First-principles data

cubic manganese aluminum (space group #221), -1.6% (110) biaxial strain by PBEsol → mean density of states in a window of roughly ±0.2 eV centred on EF 1.038 states/eV per atom, average electron speed at the Fermi level 2.660 10⁵ m/s, spin polarization near EF -83.38 %, largest on-site spin moment 1.821 μB, mean in-plane stress (negative in compression) -5.354 GPa [measured: unstrained MnAl (τ, P4/mmm): ordered moment = 1.94 μB (for Mn)]
monoclinic MgMnAu₆ (space group #12) by r²SCAN → elastic constant C11 179 GPa, elastic constant C12 119 GPa, elastic constant C13 106 GPa, elastic constant C22 157 GPa, elastic constant C23 117 GPa, elastic constant C33 173 GPa
trigonal Mn₆CO₂ (space group #162), pressurized to 10 GPa by r²SCAN → magnetization M 2.22 Bohr magnetons per atom
triclinic V₂P₄S₁₃ (space group #2) by r2SCAN+rVV10 → 1D u_rms(V) at 0 K 0.047 Å, 1D u_rms(P) at 0 K 0.050 Å, 1D u_rms(S) at 0 K 0.059 Å
Cu2CdSnTe4 (space group I-42m), Sn on Cu's site by r2SCAN+rVV10 with HSE06 band edges (remark: further charges may be stable) → E(2+/1+) - E_VBM 0.03 eV, E_CBM - E(2+/1+) 0.67 eV, E(1+/0) - E_VBM 0.69 eV, E_CBM - E(1+/0) 0.02 eV
monoclinic C₂₂H₁₈N₄O₆S₂ (space group #14), under uniaxial strain of +1% in the [100] direction by r2SCAN+D3(BJ)-ATM → theoretical smallest direct gap 1.614 eV
tetragonal MnRh₅In₄ (space group #123) by r²SCAN → compression modulus 173 GPa
monoclinic MgCr₃O(PO₄)₃ (space group #11) by r2SCAN+U → spontaneous magnetization 0.15 T
rhombohedral Na₄CeHo₃S₈ (space group #166) by r²SCAN → minimum holmium–sulfur bond distance d_min 2.74 Å, minimum cerium–sulfur bond distance d_min 2.83 Å, minimum sodium–sulfur bond distance d_min 2.87 Å
monoclinic HfTaSSe₃ (space group #6), freestanding sheet, 1 layer thick by r2SCAN+D3(BJ) → cleavage energy 0.39 J/m^2
Pd8P2S (space group C2/m) by r²SCAN → average atomic basin volume of palladium from Bader analysis 15.3 Å3, average atomic basin volume of phosphorus from Bader analysis 12.2 Å3, average atomic basin volume of sulfur from Bader analysis 15.4 Å3
Ba2SrWO6 (space group C2/m) by PBEsol (remark: doubtful: the cell and its end members may not have kept one structure) → E_mix (ref. Ba₃WO₆ and Sr₃WO₆, both C2/m) -58.76 meV atom⁻¹